When WNbTa2O8 [No. 2] is calculated with PBE, the volume of the unit cell (12 atoms) is 140.6 Å³.
When InAlGa2P4 [Amm2] is calculated with PBEsol, the volume of the unit cell (16 atoms) is 343.4 Å³.
When Ni13Li6Si6O32 [No. 12] is calculated with r2SCAN, the volume of the unit cell (Z = 2) is 1016 Å³.
When Hg2SCN [No. 12] is calculated with optB88-vdW, the volume of the unit cell is 451.6 Å³, the number of formula units Z is 4 and the volume per atom is 22.58 Å³.
When C4H8CuF2N2O2 [No. 14] is calculated with r²SCAN+rVV10, the volume of the unit cell is 340.1 Å³ and the number of atoms in the cell is 38.
When Ga2InRu6Nb3 [No. 71] is calculated with PET-OMAD-S (machine-learned potential), the volume of the unit cell (24 atoms) is 355.2 Å³.
When Cd2PbRb2Se4 [No. 12] is calculated with PBEsol, the volume of the unit cell (Z = 2) is 547.6 Å³.
When AlInCu2Te4 [No. 82] is calculated with PBE+D3, the volume of the unit cell is 463.0 Å³ and the number of formula units Z is 2.
When S (sulphur) [No. 154] is calculated with LDA (remark: doubtful: it relaxed to a cell whose proportions differ from the given one's by over 8%), the volume of the unit cell (9 atoms) is 191.4 Å³ and the volume per atom is 21.27 Å³.
When V5S8 (pentavanadium octasulfide) [No. 12] is calculated with PET-OMat-S (machine-learned potential), the volume of the unit cell (Z = 2) is 429.0 Å³.
When CdIn2S4 (cadmium indium sulfide) [No. 227] is calculated with PET-MAD-S 1.6+D3(BJ) (machine-learned potential), the volume of the unit cell is 1279 Å³ and the number of formula units Z is 8.
When RhCsS2 [No. 12] is calculated with PBEsol, the volume of the unit cell (Z = 2) is 172.2 Å³.
When B4N3P [Cm] is calculated with PBE, the volume of the unit cell (Z = 2) is 117.6 Å³ and the volume per atom is 7.348 Å³.
We ran OFR2 on AlNb3C [No. 221] and found that its volume of the unit cell (5 atoms) is 77.96 Å³.
We ran GFN1-xTB (tight binding) on Mo3NbS7Se [No. 156] (remark: doubtful: it relaxed to a cell whose proportions differ from the given one's by over 8%) and found that its volume of the unit cell is 210.9 Å³, its number of formula units Z is 1 and its volume per atom is 17.57 Å³.
When Cu2ThP2 [No. 62] is calculated with r2SCAN, the volume of the unit cell (Z = 4) is 342.0 Å³.
When Yb3CsSe4 [No. 194] is calculated with r²SCAN+rVV10, the volume of the unit cell (16 atoms) is 452.2 Å³.
We ran PBE on Ru7Zr4As6 [No. 229] and found that its volume of the unit cell (Z = 2) is 546.0 Å³.
We ran rev-vdW-DF2 on TaBiSe4 [No. 12] and found that its volume of the unit cell is 314.7 Å³ and its number of formula units Z is 2.
We ran r2SCAN on Ti2Te [No. 139] and found that its volume of the unit cell is 109.4 Å³, its number of formula units Z is 2 and its volume per atom is 18.24 Å³.
When PtScMg [No. 11] is calculated with r²SCAN+SOC, the volume of the unit cell (6 atoms) is 111.3 Å³.
When Sn7Si [R3m] is calculated with PBEsol, the volume of the unit cell (hexagonal axes) is 789.1 Å³ and the number of formula units Z is 3.
We ran PET-OMAD-S (machine-learned potential) on Mo3CP2 [No. 155] and found that its volume of the unit cell (hexagonal axes) is 230.8 Å³ and its number of atoms in the cell is 18.
We ran r2SCAN on post-perovskite MgGeO3 [Cmcm] and found that its volume of the unit cell (20 atoms) is 181.9 Å³.